Simulation summary

[r²SCAN] α-Na2S2 [P-62m]: elastic constant (C11) = 54.5 GPa, elastic constant (C12) = 21.6 GPa, elastic constant (C13) = 11.2 GPa, elastic constant (C33) = 71.0 GPa, elastic constant (C44) = 10.3 GPa
[r²SCAN] AgCuLa2Si2 [P-6m2]: elastic constant (C11) = 159 GPa, elastic constant (C12) = 51.2 GPa, elastic constant (C13) = 59.0 GPa, elastic constant (C33) = 103 GPa, elastic constant (C44) = 45.4 GPa